La2In5Bi5 in #12 by r2SCAN+rVV10 -> enthalpy of formation -0.36 eV atom⁻¹
InB2As3 in #186 by r²SCAN -> electronic density of states near the Fermi level (within about 0.4 eV) 0.253 states/eV per atom
Li2CuP4O12 in #2 by r²SCAN -> calculated min. direct gap 2.43 eV
HfCuGe2 in #129 by r²SCAN -> work of adhesion Wad on Zn(0001) (r2SCAN) 1.45 J/m2, r2SCAN wetting ratio with Zn(0001) 1.861
(VO)2(SeO3)3 in P21/c by r²SCAN -> mean V Bader volume 6.7 Å³, mean Se Bader volume 14.9 Å³, mean O Bader volume 14.8 Å³
TaZr2MoP4 in Pmm2 by LDA -> volume 16.2 Å^3/atom
Pd7InBi2Sb2 in C2/m by r²SCAN -> spectral extent of optical hyperbolicity 0.00 eV, interband ε2 averaged over 800–2500 nm 52
SnAs2O4 in #14 by HSE06 -> calculated min. direct gap 3.46 eV, calculated SOC-corrected band gap 3.45 eV, calculated SOC-corrected minimum direct gap 3.45 eV